Sn2Zn2SbP3 (Pmm2) by r²SCAN+rVV10 → unit cell volume 194.3 Å³, number of formula units Z 1
PaNiRbTe3 (P21/m) by r²SCAN+rVV10 → unit cell volume 394.3 Å³, number of formula units Z 2
TiLu2MgO6 (R-3) by r²SCAN+rVV10 → unit cell volume (hexagonal axes, 30 atoms) 337.8 Å³
GeSe2 (P41212) by OFR2 → unit cell volume 317.2 Å³, number of atoms in the cell 12, volume per atom 26.44 Å³
InCdEuLi (F-43m) by r²SCAN → unit cell volume 375.7 Å³, number of formula units Z 4
Ba2SbVO6 (Amm2) by PBE → unit cell volume 489.4 Å³, number of formula units Z 2
Al4Ti2Lu (I4/mmm) by PET-OMAD-S (machine-learned potential) → unit cell volume (14 atoms) 245.4 Å³
AuMg2Sr (Cmcm) by HSE06 → unit cell volume (16 atoms) 423.8 Å³
PbMg3S4 (Pm-3m) by PET-OMat-S (machine-learned potential) → unit cell volume (Z = 1) 165.9 Å³
Y2Ca3SrO6 (Cm) by r²SCAN → unit cell volume 341.9 Å³, number of formula units Z 2
VTiMgO4 (P4122) by r²SCAN+U → unit cell volume 304.6 Å³, number of atoms in the cell 28
MnCaF2I2 (R-3m) by PET-OMat-S (machine-learned potential) → unit cell volume (hexagonal axes) 620.5 Å³, number of atoms in the cell 18
orthorhombic dicalcium germanide by LDA → unit cell volume 307.8 Å³, number of atoms in the cell 12
Bi2AuGa (R3m) by HSE06 → unit cell volume (hexagonal axes) 386.9 Å³, number of atoms in the cell 12, volume per atom 32.24 Å³
MoZrSi4 (P2) by PBE → unit cell volume (18 atoms) 270.6 Å³
Cu3Au-type InPt3 by r²SCAN → unit cell volume 64.91 Å³, number of atoms in the cell 4